First-principles data

crystal & space group & functional & result \\
\hline
CaCoTeO6 & No. 5 & r²SCAN+U & r.m.s. amplitude of vibration of tellurium parallel to the a axis at 298 K 0.055 Å; root mean square displacement (RMSD) of Te along the crystallographic b axis at 298 K 0.055 Å; rms thermal displacement of Te atoms parallel to c at 298 K 0.070 Å; r.m.s. amplitude of vibration of oxygen parallel to the a axis at 298 K 0.080 Å; root mean square displacement (RMSD) of O along the crystallographic b axis at 298 K 0.079 Å; rms thermal displacement of O atoms parallel to c at 298 K 0.087 Å \\
Mg2ScNbO6 & No. 146 & r2SCAN meta-GGA & rms thermal displacement of Mg atoms parallel to c at 298 K 0.077 Å; root mean square atomic displacement (Mg, ⊥ c, 298 K) 0.072 Å; rms thermal displacement of Sc atoms parallel to c at 298 K 0.066 Å; root mean square atomic displacement (Sc, ⊥ c, 298 K) 0.063 Å; rms thermal displacement of Nb atoms parallel to c at 298 K 0.058 Å; root mean square atomic displacement (Nb, ⊥ c, 298 K) 0.057 Å \\
YBi2InO6 & No. 14 & r2SCAN meta-GGA & r.m.s. amplitude of vibration of yttrium parallel to the a axis at 298 K 0.074 Å; root mean square displacement (RMSD) of Y along the crystallographic b axis at 298 K 0.072 Å; rms thermal displacement of Y atoms parallel to c at 298 K 0.072 Å; r.m.s. amplitude of vibration of bismuth parallel to the a axis at 298 K 0.073 Å; root mean square displacement (RMSD) of Bi along the crystallographic b axis at 298 K 0.075 Å; rms thermal displacement of Bi atoms parallel to c at 298 K 0.087 Å \\
MgMnO3 & Pnma & r²SCAN+U & r.m.s. amplitude of vibration of oxygen parallel to the a axis at 298 K 0.069 Å; root mean square displacement (RMSD) of O along the crystallographic b axis at 298 K 0.074 Å; rms thermal displacement of O atoms parallel to c at 298 K 0.068 Å \\